SrHfTeO<sub>6</sub> (P312) / PBEsol / volume of the conventional unit cell (Z = 1) 132.0 Å³
BaMn<sub>2</sub>SbP (I4mm) / r²SCAN / volume of the conventional unit cell (Z = 2) 245.6 Å³
LaYGeSe (R3m) / LDA / volume of the conventional unit cell (hexagonal axes) 307.6 Å³ / number of formula units Z 3 / volume per atom 25.63 Å³
CoAgCu<sub>6</sub> (Pmm2) / HSE06 / volume of the conventional unit cell 103.5 Å³ / number of atoms in the cell 8
GdZn<sub>2</sub>SiGe (P4/nmm) / MACE-MPA-0 (machine-learned potential) / volume of the conventional unit cell (10 atoms) 182.8 Å³
NaBiNH (R3m) / vdW-DF / volume of the conventional unit cell (hexagonal axes) 206.0 Å³ / number of formula units Z 3 / volume per atom 17.16 Å³
HgBiP (P3m1) / r²SCAN / volume of the conventional unit cell (Z = 1) 82.74 Å³
clausthalite (PbSe) / optB88-vdW / volume of the conventional unit cell (8 atoms) 248.3 Å³ / volume per atom 31.04 Å³
Y<sub>2</sub>TaMoCSi<sub>2</sub> (Cm) / PET-OMat-S (machine-learned potential) / volume of the conventional unit cell (Z = 2) 253.0 Å³
NiPtAl (P-3m1) / r²SCAN / volume of the conventional unit cell 78.60 Å³ / number of atoms in the cell 6
MgZnSi2O6 (R3) / PET-OMAD-S (machine-learned potential) / volume of the conventional unit cell (hexagonal axes) 268.0 Å³ / number of formula units Z 3
Cs2SnCl3I3 (R3m) / PBEsol / volume of the conventional unit cell (hexagonal axes, 27 atoms) 1036 Å³